DFT results

Task: estimate the r²SCAN result for the cubic VCrMnAl (111) surface [F-43m] (top layer half a plane of Cr, then V).
Answer: WF 4.0 eV